Calculated properties

Ga2BiSb [I-42d] by Meep, on r2SCAN+rVV10 -> WGP extinction ratio at 193 nm 10.1 dB, wire grid polarizer transmission (193 nm) 28 %
La2AsCl2 [R-3m] by Meep, on r2SCAN -> WGP extinction ratio at 193 nm 33.7 dB, wire grid polarizer transmission (193 nm) 28 %
MgAu2O4 [C2/c] by Meep, on r2SCAN with the gap of HSE06 -> WGP extinction ratio at 193 nm 31.4 dB, wire grid polarizer transmission (193 nm) 28 %
Ag6(PF6)F6 [R-3] by Meep, on r2SCAN -> WGP extinction ratio at 193 nm 5.3 dB, wire grid polarizer transmission (193 nm) 64 %
CrTi2V2O8 [Pc] by Meep, on r2SCAN+U with the gap of HSE06 -> WGP extinction ratio at 193 nm 42.0 dB, wire grid polarizer transmission (193 nm) 29 %
Gd3Y13O24 [P1] by Meep, on r2SCAN with the gap of HSE06 -> WGP extinction ratio at 193 nm 7.1 dB, wire grid polarizer transmission (193 nm) 58 %